DFT results

* K₂NiVSe₄ (Fddd): r²SCAN+rVV10 shifted to the HSE06 gap static refractive index n(0) 2.59, ion-clamped dielectric constant 6.70, optical constant n at 589 nm 2.54, long-wavelength Δn 0.321, optical birefringence at 589 nm 0.212, direct optical absorption onset E_onset at 1 μm⁻¹ 1.83 eV